Ca2GaGe in Amm2
functional: r2SCAN meta-GGA
real relative permittivity (n² − k²) at 633 nm: 9.3
dielectric loss factor ε″ at 633 nm wavelength: 21

ZnHg3P8 in C2/m, +0.75% biaxial strain in the (100) plane
functional: MS-PBEl
remark: doubtful: a label or description may not fit the structure that was computed
DOS within ~0.4 eV of E_F: 0.157 states/eV per atom